Calculated properties

DFT (r2SCAN) predicts that Y3InAs2Te2 (space group R3m) has a unit-cell volume (hexagonal axes) of 703.0 Å³ and a number of atoms in the cell of 24.
DFT (LDA) predicts that KSSeY (space group R3m) has a unit-cell volume (hexagonal axes, Z = 3) of 306.8 Å³ and a volume per atom of 25.57 Å³.
MACE-MPA-0 (machine-learned potential) gives MgTa2Ti (space group P4/mmm) a unit-cell volume (Z = 1) of 72.92 Å³ and a volume per atom of 18.23 Å³.
DFT (r2SCAN) gives Rh9Cu (space group R-3m) a unit-cell volume (hexagonal axes) of 406.5 Å³ and a number of atoms in the cell of 30.
DFT (LDA) gives PtS4Sn (space group P2/m) a unit-cell volume of 114.6 Å³ and a number of atoms in the cell of 6.
DFT (r2SCAN) predicts that Fe2Nb4O13 (space group C2/m) has a unit-cell volume (Z = 2) of 503.1 Å³ and a volume per atom of 13.24 Å³.
MACE-MPA-0 (machine-learned potential) gives V8Ta (space group I4/mmm) a unit-cell volume of 250.6 Å³ and a number of atoms in the cell of 18.
DFT-PBE gives Br6Cs2GePb (space group P4/mmm) a unit-cell volume of 396.2 Å³, a number of formula units Z of 1 and a volume per atom of 39.62 Å³.
SevenNet-0 (machine-learned potential) gives GePdTi (space group P-62m) a unit-cell volume of 143.6 Å³ and a number of formula units Z of 3.
DFT (r2SCAN) gives Ca3CSe (space group Cm) a unit-cell volume of 574.0 Å³ and a number of formula units Z of 4.
DFT-PBEsol gives AgCu3Si2Te8Zn2 (space group C2) a unit-cell volume of 856.8 Å³ and a number of formula units Z of 2.
DFT-PBEsol gives IrPd3 (space group Pm-3m) a unit-cell volume (Z = 1) of 57.42 Å³.
SOGGA predicts that Zr5Te (space group C2/m) (remark: doubtful: it relaxed to a cell whose proportions differ from the given one's by over 8%) has a unit-cell volume of 261.4 Å³ and a number of atoms in the cell of 12.
PW91 gives Nb2Si6Ti (space group C222) a unit-cell volume of 263.3 Å³, a number of formula units Z of 2 and a volume per atom of 14.63 Å³.
MACE-MPA-0 (machine-learned potential) predicts that Cr2N8Ta5W (space group C2/m) has a unit-cell volume of 327.8 Å³ and a number of atoms in the cell of 32.
MS0 predicts that AgCu2SbTe4 (space group C2/m) has a unit-cell volume (Z = 2) of 395.4 Å³.
DFT-PBEsol predicts that InAlBi2 (space group Amm2) has a unit-cell volume of 217.7 Å³ and a number of formula units Z of 2.
DFT (r2SCAN) predicts that AlC4NSi4 (space group Pmn21) has a unit-cell volume (Z = 2) of 207.2 Å³.
hybrid DFT (HSE06) predicts that Ga2Ir2MgNiZr3 (space group Amm2) has a unit-cell volume (18 atoms) of 307.1 Å³.
DFT (r2SCAN) gives Sc6Hf2N7 (space group P-1) a unit-cell volume of 183.6 Å³ and a number of formula units Z of 1.
DFT (r2SCAN) predicts that TaMoIrPt (space group Pmmm) has a unit-cell volume of 61.60 Å³, a number of atoms in the cell of 4 and a volume per atom of 15.40 Å³.
DFT-PBEsol predicts that L11 CuNi has a unit-cell volume (hexagonal axes, Z = 3) of 64.47 Å³ and a volume per atom of 10.74 Å³.
DFT (r2SCAN) gives Al2CHf4N (space group P-3m1) a unit-cell volume (Z = 1) of 128.5 Å³.
hybrid DFT (HSE06) gives HfMgO6Sc2 (space group R-3) a unit-cell volume (hexagonal axes, 30 atoms) of 362.4 Å³.